1. TaV₂W₃ [P4/mmm, No. 123]: DFT (r2SCAN) hull distance 67 meV atom⁻¹, cohesive energy 6.93 eV/atom, density of states at the Fermi energy 0.81 per eV per atom, γ_band 11.46 mJ/(mol K²), density ρ 15.15 g/cm3, E_form (SOC) -0.053 eV/atom
2. Sc₂Co₃In₉ [Cmcm, No. 63]: DFT (r2SCAN) hull distance 118 meV atom⁻¹, cohesive energy 3.24 eV/atom, density of states at the Fermi energy 0.49 per eV per atom, γ_band 16.1 mJ/(mol K²), density ρ 7.94 g/cm3
3. Ba₂Pd₁₂As₇ [P3̄, No. 147]: DFT (r2SCAN) hull distance 35 meV atom⁻¹, cohesive energy 4.09 eV/atom, density of states at the Fermi energy 0.58 per eV per atom, γ_band 29.0 mJ/(mol K²), density ρ 9.11 g/cm3
4. SrLaAu₂ [P4/mmm, No. 123]: DFT (r2SCAN) hull distance 39 meV atom⁻¹, cohesive energy 3.96 eV/atom, density of states at the Fermi energy 0.78 per eV per atom, γ_band 7.32 mJ/(mol K²), density ρ 9.36 g/cm3, E_form (SOC) -0.831 eV/atom